[r²SCAN] ZnAg3La2 (No. 25): ε″ (interband, 0.5 eV) = 86, ε″ (interband, 0.75 eV) = 55, ε″ (interband, 1 eV) = 46, ε″ (interband, 1.25 eV) = 32, ε″ (interband, 1.5 eV) = 25, ε″ (interband, 2 eV) = 8.8
[r2SCAN+rVV10] IrBa2Si (No. 160): ε″ (interband, 3 eV) = 4.9, ε″ (interband, 5 eV) = 3.5
[r²SCAN] MoNiSi (Pnma): ε″ (interband, 3 eV) = 15, ε″ (interband, 5 eV) = 11
[r²SCAN] CuAu-type InMg: ε″ (interband, 0.5 eV) = 4.3, ε″ (interband, 0.75 eV) = 3.1, ε″ (interband, 1 eV) = 13, ε″ (interband, 1.25 eV) = 36, ε″ (interband, 1.5 eV) = 16, ε″ (interband, 2 eV) = 31
[r²SCAN] Sn3CuRh4Sr2 (No. 115): ε″ (interband, 3 eV) = 10, ε″ (interband, 5 eV) = 4.1
[r²SCAN] GaZnLa2 (No. 123): ε″ (interband, 3 eV) = 10, ε″ (interband, 5 eV) = 6.3
[r²SCAN] Hf3IrCu2 (P-3m1): ε″ (interband, 0.5 eV) = 80, ε″ (interband, 0.75 eV) = 64, ε″ (interband, 1 eV) = 36, ε″ (interband, 1.25 eV) = 39, ε″ (interband, 1.5 eV) = 35, ε″ (interband, 2 eV) = 16
[r²SCAN] GaMgSr (No. 12): ε″ (interband, 3 eV) = 10, ε″ (interband, 5 eV) = 3.6